Simulation summary

According to r2SCAN meta-GGA, the (011) surface of La3Ir2Cu2Zn4 (Immm) (remark: on (011), nearest to Ir and La) has a r2SCAN energy of CH4 fragments coadsorbed on neighboring sites of -0.03 eV. At the r2SCAN meta-GGA level, the (0001) facet of AgEuP (P63/mmc, No. 194) shows a r2SCAN energy of CH4 fragments coadsorbed on neighboring sites of 0.58 eV and a r2SCAN molecular adsorption energy of CH4 of -0.17 eV.